DFT (r2SCAN) gives TiCoIr2 (P4/mmm) a mean Bader basin volume (Ti) of 8.4 Å³, a mean Bader basin volume (Co) of 10.7 Å³ and a mean Bader basin volume (Ir) of 17.5 Å³.
hybrid DFT (HSE06) predicts that a La-on-Ba substitution (La_{Ba}) in Ba3Y2O6 (I4/mmm) (crystallographic site 2a located at 0, 0, 0) (remark: further charges may be stable) has a transition level above valence band (+1/0) of 3.94 eV and a transition level below conduction band (+1/0) of 0.04 eV.
DFT (r2SCAN) gives Mg8Pd2Al (C2/m) a width of hyperbolic range of 0.00 eV and a mean interband ε2 from 800 to 2500 nm of 68.
DFT (r2SCAN) gives CaCoP (P213) a unscreened plasma energy of free electrons of 2.25 eV, a lowest plasmon of 7.29 eV, a plasmonic quality −ε1/ε2 at 633 nm of 0.10, a sunlight absorbed by an opaque piece of 44 %, a daylight through a 10 nm film of 30 % and a mean interband ε2 from 800 to 2500 nm of 37.
DFT (r2SCAN) gives the (10-11) surface plane of LaPt2Zn3 (P6/mmm) (terminated by half a plane of Zn over Pt) a surface energy of 1.30 J/m2.
DFT (r2SCAN) gives MoCo3Ni3 (P63/m) a net moment of 0.00 μB/atom.
DFT (r2SCAN) gives HfNb3V8 (P3m1) a unscreened plasma energy of free electrons of 2.58 eV, a least unscreened plasma energy over polarisations of 2.45 eV, a lowest plasmon of 10.09 eV, a plasmonic quality −ε1/ε2 at 633 nm of 0.00, a sunlight absorbed by an opaque piece of 36 % and a daylight through a 10 nm film of 11 %.
r²SCAN+rVV10 with HSE06 band edges predicts that a Cl-on-O substitution (Cl_{O}) in C16H12N2O8 (P-1) (2i, frac. coords. 0.31 0.17 0.72, atomic μ fixed by the host's decomposition phases) has a formation energy with Fermi level at valence band top (charge +1) of -0.14 eV, a formation energy with Fermi level at valence band top (charge 0) of 0.88 eV and a formation energy with Fermi level at valence band top (charge -1) of 3.99 eV.